{"formula": "Ca3Mg5Si4", "sg": "Pm, no. 6", "xc": "r2SCAN", "unit cell volume [Å³]": 262.8, "number of atoms in the cell": 12}